We ran HSE06 with spin-orbit coupling on Pd₄Li₃Sb (I4/mmm, #139) and found that its absolute energy offset of the nearest Weyl/Dirac point from the Fermi energy in HSE06 is 0.73 eV, its Weyl node separation (nodes closest to EF, HSE06) is 0.00 Å⁻¹, its minimum HSE06 gap on a sphere enclosing the nearest Weyl or Dirac point is 0.005 eV and its base-10 logarithm of the electron carrier concentration per cubic centimeter at 300 K, calculated with the HSE06 hybrid functional is 21.6.